With r²SCAN+rVV10 shifted to the HSE06 gap, we obtain for C21H14ClFO2 (#2) an energy at which direct absorption first reaches 1 per micrometre of 3.17 eV, a calculated blueshift of the absorption onset from the bandgap of 0.00 eV, an energy at which direct absorption first reaches 10 per micrometre of 3.22 eV, an α_direct at λ = 589 nm of 0.00 per μm and an ideal PCE at 0.5 μm absorber thickness (direct transitions only) of 3.0 %.
With r²SCAN shifted to the HSE06 gap, we obtain for NiGaIO6 (#163) an energy at which direct absorption first reaches 1 per micrometre of 4.29 eV, a calculated blueshift of the absorption onset from the bandgap of 0.68 eV, an energy at which direct absorption first reaches 10 per micrometre of 4.79 eV, an α_direct at λ = 589 nm of 0.00 per μm and an ideal PCE at 0.5 μm absorber thickness (direct transitions only) of 0.0 %.
With r²SCAN shifted to the HSE06 gap, we obtain for augelite (Al2(PO4)(OH)3) an energy at which direct absorption first reaches 1 per micrometre of 8.53 eV, a calculated blueshift of the absorption onset from the bandgap of 1.13 eV, an energy at which direct absorption first reaches 10 per micrometre of 9.23 eV, an α_direct at λ = 589 nm of 0.00 per μm and an ideal PCE at 0.5 μm absorber thickness (direct transitions only) of 0.0 %.
With r²SCAN shifted to the HSE06 gap, we obtain for K3Gd(PO4)2 (P21/m) an energy at which direct absorption first reaches 1 per micrometre of 6.93 eV, a calculated blueshift of the absorption onset from the bandgap of 0.12 eV, an energy at which direct absorption first reaches 10 per micrometre of 8.64 eV, an α_direct at λ = 589 nm of 0.00 per μm and an ideal PCE at 0.5 μm absorber thickness (direct transitions only) of 0.0 %.
Calculations on K-struvite (KMgPO4·6H2O) with r²SCAN+rVV10 shifted to the HSE06 gap yield an energy at which direct absorption first reaches 1 per micrometre of 7.87 eV, a calculated blueshift of the absorption onset from the bandgap of 1.25 eV, an energy at which direct absorption first reaches 10 per micrometre of 8.37 eV, an α_direct at λ = 589 nm of 0.00 per μm and an ideal PCE at 0.5 μm absorber thickness (direct transitions only) of 0.0 %.
With r²SCAN shifted to the HSE06 gap, we obtain for CsGaBP2O8(OH) (P21/c) an energy at which direct absorption first reaches 1 per micrometre of 7.63 eV, a calculated blueshift of the absorption onset from the bandgap of 0.74 eV, an energy at which direct absorption first reaches 10 per micrometre of 8.49 eV, an α_direct at λ = 589 nm of 0.00 per μm and an ideal PCE at 0.5 μm absorber thickness (direct transitions only) of 0.0 %.
Calculations on the cesium rubidium gallium fluoride CsRb2Ga3F12 (#166) with r²SCAN shifted to the HSE06 gap yield an energy at which direct absorption first reaches 1 per micrometre of 7.67 eV, a calculated blueshift of the absorption onset from the bandgap of 0.08 eV, an energy at which direct absorption first reaches 10 per micrometre of 8.82 eV, an α_direct at λ = 589 nm of 0.00 per μm and an ideal PCE at 0.5 μm absorber thickness (direct transitions only) of 0.0 %.
Calculations on C6H12O4·H2O (#5) with r²SCAN+rVV10 shifted to the HSE06 gap yield an energy at which direct absorption first reaches 1 per micrometre of 7.77 eV, a calculated blueshift of the absorption onset from the bandgap of 0.35 eV, an energy at which direct absorption first reaches 10 per micrometre of 7.85 eV, an α_direct at λ = 589 nm of 0.00 per μm and an ideal PCE at 0.5 μm absorber thickness (direct transitions only) of 0.0 %.
With r²SCAN shifted to the HSE06 gap, we obtain for Sr2InO3F (#129) an energy at which direct absorption first reaches 1 per micrometre of 4.55 eV, a calculated blueshift of the absorption onset from the bandgap of 0.99 eV, an energy at which direct absorption first reaches 10 per micrometre of 5.29 eV, an α_direct at λ = 589 nm of 0.00 per μm and an ideal PCE at 0.5 μm absorber thickness (direct transitions only) of 0.0 %.
With r²SCAN shifted to the HSE06 gap, we obtain for La3(SeO3)4F (#186) an energy at which direct absorption first reaches 1 per micrometre of 5.85 eV, a calculated blueshift of the absorption onset from the bandgap of 0.19 eV, an energy at which direct absorption first reaches 10 per micrometre of 6.05 eV, an α_direct at λ = 589 nm of 0.00 per μm and an ideal PCE at 0.5 μm absorber thickness (direct transitions only) of 0.0 %.
With r²SCAN+rVV10 shifted to the HSE06 gap, we obtain for TlAcGeS4 (#11) an energy at which direct absorption first reaches 1 per micrometre of 3.44 eV, a calculated blueshift of the absorption onset from the bandgap of 0.49 eV, an energy at which direct absorption first reaches 10 per micrometre of 3.97 eV, an α_direct at λ = 589 nm of 0.00 per μm and an ideal PCE at 0.5 μm absorber thickness (direct transitions only) of 1.5 %.
Calculations on Rb3Y2InS6 (C2/m) with r²SCAN+rVV10 shifted to the HSE06 gap yield an energy at which direct absorption first reaches 1 per micrometre of 3.18 eV, a calculated blueshift of the absorption onset from the bandgap of 0.17 eV, an energy at which direct absorption first reaches 10 per micrometre of 3.42 eV, an α_direct at λ = 589 nm of 0.00 per μm and an ideal PCE at 0.5 μm absorber thickness (direct transitions only) of 2.8 %.
With r²SCAN shifted to the HSE06 gap, we obtain for CsAm(SO4)2 (#147) an energy at which direct absorption first reaches 1 per micrometre of 5.33 eV, a calculated blueshift of the absorption onset from the bandgap of 1.82 eV, an energy at which direct absorption first reaches 10 per micrometre of 5.42 eV, an α_direct at λ = 589 nm of 0.00 per μm and an ideal PCE at 0.5 μm absorber thickness (direct transitions only) of 0.1 %.
With r²SCAN+rVV10 shifted to the HSE06 gap, we obtain for the sodium barium lanthanum chloride NaBaLaCl6 (#163) an energy at which direct absorption first reaches 1 per micrometre of 6.74 eV, a calculated blueshift of the absorption onset from the bandgap of 0.10 eV, an energy at which direct absorption first reaches 10 per micrometre of 6.81 eV, an α_direct at λ = 589 nm of 0.00 per μm and an ideal PCE at 0.5 μm absorber thickness (direct transitions only) of 0.0 %.
With r²SCAN+rVV10 shifted to the HSE06 gap, we obtain for C10H22Cl2CuN2O8S2 (#2) an energy at which direct absorption first reaches 1 per micrometre of 3.81 eV, a calculated blueshift of the absorption onset from the bandgap of 1.16 eV, an energy at which direct absorption first reaches 10 per micrometre of 3.92 eV, an α_direct at λ = 589 nm of 0.00 per μm and an ideal PCE at 0.5 μm absorber thickness (direct transitions only) of 0.1 %.
Calculations on the rubidium magnesium palladium oxide Rb2MgPd2O6 (#12) with r²SCAN shifted to the HSE06 gap yield an energy at which direct absorption first reaches 1 per micrometre of 3.36 eV, a calculated blueshift of the absorption onset from the bandgap of 0.20 eV, an energy at which direct absorption first reaches 10 per micrometre of 3.45 eV, an α_direct at λ = 589 nm of 0.00 per μm and an ideal PCE at 0.5 μm absorber thickness (direct transitions only) of 1.8 %.
With r²SCAN shifted to the HSE06 gap with spin–orbit coupling, we obtain for the francium potassium iodide FrKI2 (#166) an energy at which direct absorption first reaches 1 per micrometre of 4.36 eV, a calculated blueshift of the absorption onset from the bandgap of 0.04 eV, an energy at which direct absorption first reaches 10 per micrometre of 5.22 eV, an α_direct at λ = 589 nm of 0.00 per μm and an ideal PCE at 0.5 μm absorber thickness (direct transitions only) of 0.0 %.
Calculations on C12H8CdN2O5 (P-1) with r²SCAN+rVV10 shifted to the HSE06 gap yield an energy at which direct absorption first reaches 1 per micrometre of 3.64 eV, a calculated blueshift of the absorption onset from the bandgap of 0.13 eV, an energy at which direct absorption first reaches 10 per micrometre of 3.67 eV, an α_direct at λ = 589 nm of 0.00 per μm and an ideal PCE at 0.5 μm absorber thickness (direct transitions only) of 0.7 %.
With r²SCAN shifted to the HSE06 gap, we obtain for Ca3Ti2O7 (Cmc21) an energy at which direct absorption first reaches 1 per micrometre of 4.18 eV, a calculated blueshift of the absorption onset from the bandgap of 0.12 eV, an energy at which direct absorption first reaches 10 per micrometre of 4.65 eV, an α_direct at λ = 589 nm of 0.00 per μm and an ideal PCE at 0.5 μm absorber thickness (direct transitions only) of 0.0 %.
With r²SCAN shifted to the HSE06 gap with spin–orbit coupling, we obtain for CsTl(HF2)2 (#97) an energy at which direct absorption first reaches 1 per micrometre of 6.27 eV, a calculated blueshift of the absorption onset from the bandgap of 0.34 eV, an energy at which direct absorption first reaches 10 per micrometre of 6.28 eV, an α_direct at λ = 589 nm of 0.00 per μm and an ideal PCE at 0.5 μm absorber thickness (direct transitions only) of 0.0 %.
Calculations on the rubidium niobium oxide RbNb3O8 (#59) with r²SCAN shifted to the HSE06 gap yield an energy at which direct absorption first reaches 1 per micrometre of 4.40 eV, a calculated blueshift of the absorption onset from the bandgap of 0.31 eV, an energy at which direct absorption first reaches 10 per micrometre of 4.75 eV, an α_direct at λ = 589 nm of 0.00 per μm and an ideal PCE at 0.5 μm absorber thickness (direct transitions only) of 0.0 %.
Calculations on KMoOCl4 (P21/c) with r²SCAN+U+rVV10 shifted to the HSE06 gap yield an energy at which direct absorption first reaches 1 per micrometre of 3.09 eV, a calculated blueshift of the absorption onset from the bandgap of 0.13 eV, an energy at which direct absorption first reaches 10 per micrometre of 3.80 eV, an α_direct at λ = 589 nm of 0.00 per μm and an ideal PCE at 0.5 μm absorber thickness (direct transitions only) of 2.8 %.
Calculations on Fr2Cu3NiF10 (P-1) with r²SCAN+U shifted to the HSE06 gap yield an energy at which direct absorption first reaches 1 per micrometre of 4.45 eV, a calculated blueshift of the absorption onset from the bandgap of 0.16 eV, an energy at which direct absorption first reaches 10 per micrometre of 4.65 eV, an α_direct at λ = 589 nm of 0.00 per μm and an ideal PCE at 0.5 μm absorber thickness (direct transitions only) of 0.0 %.
Calculations on CsNI (#12) with r²SCAN+rVV10 shifted to the HSE06 gap yield an energy at which direct absorption first reaches 1 per micrometre of 4.60 eV, a calculated blueshift of the absorption onset from the bandgap of 0.16 eV, an energy at which direct absorption first reaches 10 per micrometre of 6.04 eV, an α_direct at λ = 589 nm of 0.00 per μm and an ideal PCE at 0.5 μm absorber thickness (direct transitions only) of 0.0 %.
Calculations on LaYO3 (P21/m) with r²SCAN shifted to the HSE06 gap yield an energy at which direct absorption first reaches 1 per micrometre of 4.73 eV, a calculated blueshift of the absorption onset from the bandgap of 0.52 eV, an energy at which direct absorption first reaches 10 per micrometre of 6.04 eV, an α_direct at λ = 589 nm of 0.00 per μm and an ideal PCE at 0.5 μm absorber thickness (direct transitions only) of 0.0 %.
Calculations on Rb3KCd2H8 (P-3m1) with r²SCAN shifted to the HSE06 gap yield an energy at which direct absorption first reaches 1 per micrometre of 5.09 eV, a calculated blueshift of the absorption onset from the bandgap of 0.32 eV, an energy at which direct absorption first reaches 10 per micrometre of 5.26 eV, an α_direct at λ = 589 nm of 0.00 per μm and an ideal PCE at 0.5 μm absorber thickness (direct transitions only) of 0.0 %.
Calculations on the thallium cadmium manganese bromide Tl2CdMnBr6 (#148) with r²SCAN+U+rVV10 shifted to the HSE06 gap yield an energy at which direct absorption first reaches 1 per micrometre of 3.65 eV, a calculated blueshift of the absorption onset from the bandgap of 0.64 eV, an energy at which direct absorption first reaches 10 per micrometre of 4.21 eV, an α_direct at λ = 589 nm of 0.00 per μm and an ideal PCE at 0.5 μm absorber thickness (direct transitions only) of 0.9 %.
With r²SCAN shifted to the HSE06 gap, we obtain for Ca4Ti4GeSi3O20 (P1) an energy at which direct absorption first reaches 1 per micrometre of 4.74 eV, a calculated blueshift of the absorption onset from the bandgap of 0.14 eV, an energy at which direct absorption first reaches 10 per micrometre of 4.96 eV, an α_direct at λ = 589 nm of 0.00 per μm and an ideal PCE at 0.5 μm absorber thickness (direct transitions only) of 0.0 %.
With r²SCAN shifted to the HSE06 gap, we obtain for the actinium gallium neptunium oxide AcGaNpO6 (#149) an energy at which direct absorption first reaches 1 per micrometre of 3.86 eV, a calculated blueshift of the absorption onset from the bandgap of 0.26 eV, an energy at which direct absorption first reaches 10 per micrometre of 4.59 eV, an α_direct at λ = 589 nm of 0.00 per μm and an ideal PCE at 0.5 μm absorber thickness (direct transitions only) of 0.4 %.
With r²SCAN shifted to the HSE06 gap, we obtain for BaCu(CO3)F2 (Pbcm) an energy at which direct absorption first reaches 1 per micrometre of 4.00 eV, a calculated blueshift of the absorption onset from the bandgap of 0.01 eV, an α_direct at λ = 589 nm of 0.00 per μm and an ideal PCE at 0.5 μm absorber thickness (direct transitions only) of 0.0 %.
With r²SCAN+rVV10 shifted to the HSE06 gap, we obtain for the potassium promethium samarium selenide K3PmSm2Se6 (#12) (remark: 4f levels left out) an energy at which direct absorption first reaches 1 per micrometre of 3.30 eV, a calculated blueshift of the absorption onset from the bandgap of 0.66 eV, an energy at which direct absorption first reaches 10 per micrometre of 3.42 eV, an α_direct at λ = 589 nm of 0.00 per μm and an ideal PCE at 0.5 μm absorber thickness (direct transitions only) of 1.8 %.
Calculations on C10H9CdNO8 (#2) with r²SCAN+rVV10 shifted to the HSE06 gap yield an energy at which direct absorption first reaches 1 per micrometre of 4.17 eV, a calculated blueshift of the absorption onset from the bandgap of 0.05 eV, an energy at which direct absorption first reaches 10 per micrometre of 4.23 eV, an α_direct at λ = 589 nm of 0.00 per μm and an ideal PCE at 0.5 μm absorber thickness (direct transitions only) of 0.0 %.